crystal & symmetry & theory & result \\
\hline
Mg14NiZn & Amm2 & r2SCAN & electrons per atom (filled shells, Ni 3d) 9.1; band centre from the Fermi level (filled shells, Ni 3d) -1.33 eV; electrons per atom (filled shells, Zn 3d) 10; band centre from the Fermi level (filled shells, Zn 3d) -7.50 eV \\
LaRhPdSn2 & P2_1/m & r2SCAN & electrons per atom (filled shells, La 5d) 2.0; band centre from the Fermi level (filled shells, La 5d) -2.24 eV; electrons per atom (filled shells, La 4f) 0.2; band centre from the Fermi level (filled shells, La 4f) -1.69 eV; electrons per atom (filled shells, Rh 4d) 8.5; band centre from the Fermi level (filled shells, Rh 4d) -2.35 eV \\
CaAgZn5 & Pnma & r2SCAN & electrons per atom (filled shells, Ag 4d) 9.9; band centre from the Fermi level (filled shells, Ag 4d) -5.05 eV; electrons per atom (filled shells, Zn 3d) 10; band centre from the Fermi level (filled shells, Zn 3d) -7.64 eV \\
Sr6YMn(BO3)6 & P-1 & r2SCAN+U & electrons per atom (filled shells, Y 4d) 1.1; band centre from the valence band top (filled shells, Y 4d) -3.97 eV; electrons per atom (filled shells, Mn 3d) 4.9; band centre from the valence band top (filled shells, Mn 3d) -3.82 eV; electrons per atom (filled shells, B 2p) 1.0; band centre from the valence band top (filled shells, B 2p) -4.92 eV \\
MnTcBr6 & P-31m & r2SCAN+U+rVV10 & electrons per atom (filled shells, Mn 3d) 5.2; band centre from the valence band top (filled shells, Mn 3d) -3.22 eV; electrons per atom (filled shells, Tc 4d) 5.3; band centre from the valence band top (filled shells, Tc 4d) -2.98 eV; electrons per atom (filled shells, Br 4p) 5.3; band centre from the valence band top (filled shells, Br 4p) -2.15 eV \\
TmCuS2 & Pnma & r2SCAN & electrons per atom (filled shells, Tm 5d) 1.9; electrons per atom (filled shells, Cu 3d) 9.7; band centre from the valence band top (filled shells, Cu 3d) -1.85 eV; electrons per atom (filled shells, S 3p) 4.8; band centre from the valence band top (filled shells, S 3p) -3.33 eV \\
RhZr2Te4 & C2/m & r2SCAN+rVV10 & electrons per atom (filled shells, Te 5p) 4.3; band centre from the Fermi level (filled shells, Te 5p) -3.73 eV \\
RhIr2Pd & R-3m & r2SCAN & electrons per atom (filled shells, Rh 4d) 8.1; band centre from the Fermi level (filled shells, Rh 4d) -3.44 eV; electrons per atom (filled shells, Ir 5d) 7.8; band centre from the Fermi level (filled shells, Ir 5d) -3.56 eV; electrons per atom (filled shells, Pd 4d) 9.2; band centre from the Fermi level (filled shells, Pd 4d) -3.25 eV \\
rhombohedral LaNiO3 & - & r2SCAN+U & electrons per atom (filled shells, O 2p) 4.9; band centre from the Fermi level (filled shells, O 2p) -2.88 eV \\
ordered Ag7Sn0.5Ge0.5 & Amm2 & r2SCAN & electrons per atom (filled shells, Ag 4d) 9.9; band centre from the Fermi level (filled shells, Ag 4d) -4.82 eV; electrons per atom (filled shells, Sn 5s) 1.6; band centre from the Fermi level (filled shells, Sn 5s) -7.49 eV; electrons per atom (filled shells, Sn 5p) 3.0; band centre from the Fermi level (filled shells, Sn 5p) -3.76 eV \\
CuAu14Sb & Amm2 & r2SCAN & electrons per atom (filled shells, Sb 5p) 3.5; band centre from the Fermi level (filled shells, Sb 5p) -4.54 eV \\
C7H17CoF3N5O6S & P2_1 & r2SCAN+rVV10 & electrons per atom (filled shells, Co 3d) 7.4; band centre from the valence band top (filled shells, Co 3d) -1.03 eV; electrons per atom (filled shells, C 2p) 2.4; band centre from the valence band top (filled shells, C 2p) -5.86 eV; electrons per atom (filled shells, O 2p) 4.8; band centre from the valence band top (filled shells, O 2p) -3.61 eV \\